DFT (r2SCAN) gives tetragonal Pt₁₂Sn₃Bi (P4/mmm) a lightness (L*) of 82, a colour parameter a* of 2, a CIELAB yellow-blue coordinate b* of -1 and a metric chroma C*_ab of 2.
DFT (r2SCAN) predicts that orthorhombic Zr₂CuGe₄ (Cmcm) has a lightness (L*) of 79, a colour parameter a* of 0.00, a CIELAB yellow-blue coordinate b* of 4 and a metric chroma C*_ab of 4.
DFT (r2SCAN) gives tetragonal Y₂Rh₅Ga₂Bi (P4/mbm) a lightness (L*) of 77, a colour parameter a* of -2, a CIELAB yellow-blue coordinate b* of 7 and a metric chroma C*_ab of 7.
DFT (r2SCAN) predicts that orthorhombic Ca₃Zn₈Sn₃ (Immm) has a lightness (L*) of 84, a colour parameter a* of 0.00, a CIELAB yellow-blue coordinate b* of 0.00 and a metric chroma C*_ab of 0.00.
DFT (r2SCAN) predicts that tetragonal CrPt₂Au (P4/mmm) has a lightness (L*) of 83, a colour parameter a* of -1, a CIELAB yellow-blue coordinate b* of -2 and a metric chroma C*_ab of 2.
r²SCAN+rVV10 gives Ba2Ag4SnBi3 (P-4m2) a lightness (L*) of 71, a colour parameter a* of -2, a CIELAB yellow-blue coordinate b* of -3 and a metric chroma C*_ab of 3.
DFT (r2SCAN) gives Hf6PtBi2 (P-62m) a lightness (L*) of 78, a colour parameter a* of 1, a CIELAB yellow-blue coordinate b* of 4 and a metric chroma C*_ab of 4.
DFT (r2SCAN) gives cubic Pt₂AgSn (Fm-3m) a lightness (L*) of 74, a colour parameter a* of 3, a CIELAB yellow-blue coordinate b* of 15 and a metric chroma C*_ab of 15.
DFT (r2SCAN) gives tetragonal La₄Ir₂Pt (I-42d) a lightness (L*) of 72, a colour parameter a* of 2, a CIELAB yellow-blue coordinate b* of -8 and a metric chroma C*_ab of 8.
DFT (r2SCAN) predicts that Sc4Mg3Al (R-3m) has a lightness (L*) of 80, a colour parameter a* of 0.00, a CIELAB yellow-blue coordinate b* of -1 and a metric chroma C*_ab of 1.
DFT (r2SCAN) predicts that tetragonal Sr₂Ga₇Ge (P-4m2) has a lightness (L*) of 80, a colour parameter a* of 2, a CIELAB yellow-blue coordinate b* of -2 and a metric chroma C*_ab of 2.
DFT (r2SCAN) predicts that hexagonal Sc₂AlN (P6₃/mmc) has a lightness (L*) of 72, a colour parameter a* of -4, a CIELAB yellow-blue coordinate b* of -3 and a metric chroma C*_ab of 5.